According to SOGGA, Hf$_{4}$NbS$_{8}$Te$_{2}$ in P3m1 ([11$\bar{2}$0] axis strained uniaxially by +1%) has a DOS within ~0.4 eV of E$_{F}$ of 0.301 states/eV per atom.